DFT results

CuAu-type NaBi
functional: r2SCAN+rVV10
interband ε$_2$ at 3 eV: 1.5
interband ε$_2$ at 5 eV: 3.7

monoclinic AgSn$_2$SbSe$_4$ (P2/m, No. 10)
functional: r2SCAN+rVV10
interband ε$_2$ at 3 eV: 17
interband ε$_2$ at 5 eV: 4.9

orthorhombic SrCu$_5$Ge$_2$ (Immm, No. 71)
functional: r2SCAN
interband ε$_2$ at 0.5 eV: 53
interband ε$_2$ at 0.75 eV: 30
interband ε$_2$ at 1 eV: 28
interband ε$_2$ at 1.25 eV: 23
interband ε$_2$ at 1.5 eV: 18
interband ε$_2$ at 2 eV: 11

monoclinic Hf$_3$Au$_2$Zn$_4$ (C2/m, No. 12)
functional: r2SCAN
interband ε$_2$ at 3 eV: 11
interband ε$_2$ at 5 eV: 9.8

orthorhombic LaYGe$_2$ (Amm2, No. 38)
functional: r2SCAN
interband ε$_2$ at 0.5 eV: 25
interband ε$_2$ at 0.75 eV: 24
interband ε$_2$ at 1 eV: 22
interband ε$_2$ at 1.25 eV: 17
interband ε$_2$ at 1.5 eV: 14
interband ε$_2$ at 2 eV: 15

hexagonal RaHg$_5$ (P6/mmm, No. 191)
functional: r2SCAN
interband ε$_2$ at 0.5 eV: 66
interband ε$_2$ at 0.75 eV: 39
interband ε$_2$ at 1 eV: 22
interband ε$_2$ at 1.25 eV: 11
interband ε$_2$ at 1.5 eV: 12
interband ε$_2$ at 2 eV: 13

Ba2Ca3Pt2 (C2/m)
functional: r2SCAN
interband ε$_2$ at 0.5 eV: 47
interband ε$_2$ at 0.75 eV: 35
interband ε$_2$ at 1 eV: 28
interband ε$_2$ at 1.25 eV: 23
interband ε$_2$ at 1.5 eV: 18
interband ε$_2$ at 2 eV: 11

Pt3B (Imm2)
functional: r2SCAN
interband ε$_2$ at 3 eV: 10
interband ε$_2$ at 5 eV: 7.5

orthorhombic LaMg$_5$In$_7$ (Imm2, No. 44)
functional: r2SCAN
interband ε$_2$ at 0.5 eV: 141
interband ε$_2$ at 0.75 eV: 85
interband ε$_2$ at 1 eV: 60
interband ε$_2$ at 1.25 eV: 48
interband ε$_2$ at 1.5 eV: 38
interband ε$_2$ at 2 eV: 28

Ag5ZnGa2 (Pbam)
functional: r2SCAN
interband ε$_2$ at 3 eV: 6.9
interband ε$_2$ at 5 eV: 3.9

hexagonal HfPdSi (P$\bar{6}$2m, No. 189)
functional: r2SCAN
interband ε$_2$ at 3 eV: 17
interband ε$_2$ at 5 eV: 10

AgIrTe4 (P2/m)
functional: r2SCAN+rVV10
interband ε$_2$ at 3 eV: 16
interband ε$_2$ at 5 eV: 7.1